When tetragonal GaIr2Ti [P4/mmm, No. 123] is calculated with DFT-PBEsol, the directionally averaged resistivity–mean free path product is 9.183 10⁻¹⁶ Ω m², the (ρλ)_ab is 10.19 10⁻¹⁶ Ω m², the ρλ along the c-axis is 7.668 10⁻¹⁶ Ω m², the isotropic Poisson ratio (VRH) is 0.325, the longitudinal sound speed in the polycrystalline material is 5.068 km s⁻¹ and the shear sound speed (polycrystalline) is 2.579 km s⁻¹. We ran DFT-PBEsol on rhombohedral SnHfS2 [R-3m, No. 166] and found that its directionally averaged resistivity–mean free path product is 13.20 10⁻¹⁶ Ω m², its (ρλ)_ab is 11.07 10⁻¹⁶ Ω m², its ρλ along the c-axis is 21.51 10⁻¹⁶ Ω m² and its isotropic Poisson ratio (VRH) is 0.347.